According to DFT-r2SCAN, monoclinic AgCu$_{2}$AsSeS$_{3}$ (space group Cm) has a strong optical absorption onset E$_{onset}$ at 10 μm⁻¹ of 1.019 eV, a reflectivity R(λ = 589 nm) of 27.21 %, a n(589 nm) of 2.990, an imaginary part of the refractive index at 589 nm of 0.715, a n(193 nm) of 2.306 and an imaginary part of the refractive index at 193 nm of 1.285.
At the DFT-r2SCAN level, orthorhombic Al$_{3}$La$_{3}$Ge$_{2}$ (space group Cmcm) shows an elastic shear modulus of 43.7 GPa, an elastic modulus of 108 GPa, a negative ratio of transverse to axial strain of 0.23, a crystallographic density D$_{x}$ of 5.23 g cm⁻³, a B of 67.2 GPa and a universal anisotropy of 0.22.
According to r2SCAN+rVV10, orthorhombic ordered AuBr$_{0.75}$Cl$_{0.25}$ (space group Cmm2) has an effective mass of electrons along the crystallographic b axis of 0.74 m_e, an electron mass parallel to the a-axis of 0.75 m_e and an electron mass parallel to the c-axis of 0.89 m_e.
At the DFT-r2SCAN level, tetragonal CrScSr$_{2}$AsO$_{3}$ (001) (space group P4/nmm) (outermost layer O, subsurface Sr) shows a sphere-integrated magnetisation of the outermost chromium atoms of 3.11 Bohr magnetons.
At the DFT-r2SCAN level, triclinic Co$_{5}$Fe$_{5}$Mo$_{2}$Y (space group P-1) shows an Y 4d PDOS at E$_{F}$ (states/eV/Y atom) of 0.44, a Mo 4d PDOS at E$_{F}$ (states/eV/Mo atom) of 1.03, a Fe 3d PDOS at E$_{F}$ (states/eV/Fe atom) of 0.52 and a Co 3d PDOS at E$_{F}$ (states/eV/Co atom) of 0.84.
At the SevenNet-l3i5 (machine-learned potential) level, Ca3NiN2O (space group P4/mmm) (remark: not the ground state) shows a volume per atom of 15 Å³ per atom.
According to DFT-r2SCAN, tetragonal BiIn$_{3}$Pd$_{12}$ (space group P4/mmm) has an ε$_{2}$^inter(3 eV) of 11 and an ε$_{2}$^inter(5 eV) of 5.2.
According to HSE06+BSE, monoclinic ordered Na$_{0.5}$Li$_{0.5}$Cl$_{0.5}$I$_{0.5}$ (space group Cc) has a binding energy of the lowest zero-momentum exciton of 0.763 eV, a photon energy of the first optically allowed exciton resonance of 4.227 eV and a BSE refractive index at 589 nm of 1.859.